r2SCAN predicts that PbGeSi [P-3m1] (-2.4% biaxial strain in the (0001) plane) has a mean atomic volume of 27 Å³/atom.
vdW-DF-cx predicts that In4Te3 [R-3m] has a magnetization M of 0.0 Bohr magnetons per atom.
r²SCAN+rVV10 predicts that PbSrO2 [Pmmn] has a D_calc of 6.53 g cm⁻³, a decomposition energy (negative if stable) of 120 meV atom⁻¹ and a cohesive energy of 4.72 eV/atom.
HSE06 gives the point defect N_i in a-La–Hf–O (18.2 at.% La, 18.2 at.% Hf and 63.6 at.% O) (arithmetic mean over sites) (remark: this method failed its lab check; a learned potential made the glass) an effective on-site correlation energy U at charge 0 of 0.10 eV, an effective on-site correlation energy U at charge -1 of 0.78 eV and an effective on-site correlation energy U at charge -2 of -0.87 eV.
r2SCAN gives MgAg2GeSe4 [I-4] (-0.8% uniaxial strain along [100]) a mean atomic volume of 26 Å³/atom.
LDA gives CsNaLa2O4 [P-6m2] (remark: doubtful: it includes the strain energy of another functional's geometry) a heat of formation of -2.9 eV/atom.
r²SCAN shifted to the HSE06 gap gives AgSeH [Ama2] a refractive index along the a axis at 589 nm of 2.42, a b-axis refractive index at 589 nm of 2.71 and a RI at 589 nm (along c) of 2.66.
r2SCAN gives MgScLa2 [P4/mmm] a mean imaginary part of the interband dielectric function from 800 to 2500 nm of 37.
r2SCAN gives YbCo2Al8 [Pbam] a heat of formation of -0.4 eV/atom.
r²SCAN with HSE06 band edges gives the point defect C_P in Ca4AsPO [I4mm] (in the growth limit that most favours this defect) an energy of formation for net charge +2 with the electron chemical potential at the VBM of 2.87 eV, an energy of formation for net charge +1 with the electron chemical potential at the VBM of 2.01 eV, an energy of formation for net charge 0 with the electron chemical potential at the VBM of 2.37 eV and an energy of formation for net charge -1 with the electron chemical potential at the VBM of 3.35 eV.
r²SCAN with HSE06 band edges predicts that V3B2 on Si(110) (remark: this method failed its lab check) has an Ec − EF at the interface of 0.54 eV and an EF − Ev at the interface of 0.57 eV.
HSE06+D3 gives Sn12PoS23 [P1] a heat of formation of -0.4 eV/atom.